{"formula": "filled skutterudite LaFe4Sb12", "xc": "DFT-PBE", "longitudinal sound speed [km/s]": 4.58, "shear wave velocity [km/s]": 2.70, "Debye temperature θ_D [K]": 313, "experiment": "longitudinal speed of sound = 4.6 km/s (skutterudite, 298 K, 99% dense), transverse speed of sound = 2.71 km/s (skutterudite, 298 K, 99% dense), Debye temperature = 331 K (filled skutterudite, 298 K, diffraction, framework atoms (Fe, Sb) only, Debye model applied to room-temperature Uiso, atomic displacement parameters)"}